DFT results

derived from the study of a defect (r2SCAN, against HSE06's band edges), and from the study of self-trapping (r2SCAN, with the carrier's self-interaction removed) gives orthorhombic NaTaO3 (Pnma) a hole-to-proton replacement energy of -1.49 eV. derived from the study of a defect (r2SCAN, against HSE06's band edges), and from the study of self-trapping (r2SCAN, with the carrier's self-interaction removed) predicts that Ga₂Ge₂O₇ (No. 14) has a hole-to-proton replacement energy of -1.71 eV. derived from the study of a defect (r2SCAN, against HSE06's band edges), and from the study of self-trapping (r2SCAN, with the carrier's self-interaction removed) gives barium metaantimonate (No. 162) a hole-to-proton replacement energy of -1.39 eV.